Simulation summary

formula	space group	functional	constant-pressure heat capacity C<sub>p</sub> at 300 K computed with the r2SCAN functional [J/(mol K)]
B2 C14 Ca1	Cmm2	r²SCAN, quasi-harmonic to first order, at constant pressure, with the electrons' part, if any	167